r2SCAN predicts that NaMg2(SeO3)2(OH) [Pnma] has a H quadrupolar coupling constant C_Q (absolute value) of 0.307 MHz and a highest-frequency H NQR line of 0.232 MHz.